HSE06 predicts that SrCu2S2 (strontium copper sulfide) in I4_1/amd has a theoretical Eg (direct) of 3.07 eV.
r2SCAN+U gives Magnéli phase V9O17 a modulus of rigidity (G) of 105 GPa, a modulus of elasticity in tension of 271 GPa, a Poisson coefficient of 0.29, a ρ of 4.65 g/cm³, a bulk modulus under hydrostatic loading of 213 GPa and an AU of 0.42.
r2SCAN gives La2AgAu3Si4 (lanthanum silver gold silicide) in P-4m2 a shortest Au–Si bond length of 2.49 Å, a shortest Ag–Si bond length of 2.60 Å and a shortest La–Si bond length of 3.34 Å.
r2SCAN+SOC predicts that free carriers (electrons) in Pb2(SeO4)F2 in C2/c has a thermopower at 300 K for a doping level of 1e+18 cm⁻³ of -571 μV/K, a thermopower at 300 K for a doping level of 1e+19 cm⁻³ of -374 μV/K, a thermopower at 300 K for a doping level of 1e+20 cm⁻³ of -192 μV/K and a thermopower at 300 K for a doping level of 1e+21 cm⁻³ of -87 μV/K.
r2SCAN predicts that Zr5Ru4Pt intermetallic in P4/mmm has a Zr 4d PDOS at EF (states/eV/Zr atom) of 0.57, a Ru 4d PDOS at EF (states/eV/Ru atom) of 0.39 and a Pt 5d PDOS at EF (states/eV/Pt atom) of 0.72.
r2SCAN shifted to the HSE06 gap gives Cu2NiO2 in C2/c a refractive index for 589 nm light polarised parallel to the b-axis of 2.85, a principal refractive index at 589 nm (57° from a) of 2.87 and a refractive index at 589 nm at 17° to the c axis of 3.85.
PET-OMAD-S (machine-learned potential) gives ordered Al0.75Ga0.25P0.5Sb0.5 in Pm a longitudinal sound velocity vl (polycrystalline) of 5.185 km s⁻¹, a shear sound speed (polycrystalline) of 2.858 km s⁻¹ and a Debye temperature from elastic constants of 327.6 K.
r2SCAN predicts that NiIrGe2 in P21/c (-1.5% biaxial strain in the (001) plane) has an atomic volume of 14.2 Å3/atom.